Simulation summary

Crystal, Symmetry, Case, Theory, Remark, Result
m-HfO2, -, Mg_{Hf}–Sn_{Hf} pair, hybrid DFT (HSE06), -, metastable (-1/0) acceptor level above the valence band 1.85 eV; metastable (-1/0) acceptor level below the conduction band 3.84 eV; metastable (-2/-1) double acceptor level above the valence band 1.03 eV; metastable (-2/-1) double acceptor level below the conduction band 4.66 eV; metastable (-3/-2) triple acceptor level above the valence band 5.02 eV; metastable (-3/-2) triple acceptor level below the conduction band 0.67 eV
Au3Sn4, "R-3m, No. 166", -, DFT (r2SCAN), -, V/N 24.0 Å^3/atom
paraelectric Sn2P2S6, -, -, DFT (r2SCAN), -, frequency of the highest polar LO mode 593 1/cm
melt-quenched amorphous Se46Ge29S25, -, -, r²SCAN+rVV10, a learned potential made the glass; its conductivities tend to be high, Cahill–Pohl κ_min at 300 K 0.27 W m⁻¹ K⁻¹; Cahill–Pohl κ_min(T → ∞) 0.28 W m⁻¹ K⁻¹; longitudinal speed of sound 2.26 km/s; transverse sound speed cT 1.27 km/s